When monoclinic CuTeSeCl (P21/c) is calculated with r²SCAN+rVV10, the elastic stiffness C11 is 65.7 GPa, the elastic stiffness C12 is 23.6 GPa, the elastic stiffness C13 is 16.5 GPa, the elastic stiffness C22 is 26.4 GPa, the elastic stiffness C23 is 13.8 GPa and the elastic stiffness C33 is 30.5 GPa.
We ran DFT-r2SCAN on monoclinic Zr2NiGeSi (C2/m) and found that its elastic stiffness C11 is 223 GPa, its elastic stiffness C12 is 136 GPa, its elastic stiffness C13 is 126 GPa, its elastic stiffness C22 is 244 GPa, its elastic stiffness C23 is 91.2 GPa and its elastic stiffness C33 is 243 GPa.